[HSE06+D3] Sn2S3Se in #6: calculated energy band gap = 1.6 eV
[HSE06] Sr4Au5Ge3 in Cm, In substituting for Au (site 4 of 5), 1 in 15: electronic DOS in a window of about ±0.4 eV centered on the Fermi energy = 0.269 states/eV per atom
[r2SCAN+rVV10] AlSe in #187, temperature: 300 K: median phonon group velocity (heat-carrying modes, minimum-κ direction) = 1.5 km s⁻¹, median lifetime of heat-carrying phonons along the direction of lowest thermal conductivity = 57 ps
[r2SCAN] YCoO3 in #62: bulk modulus B = 220 GPa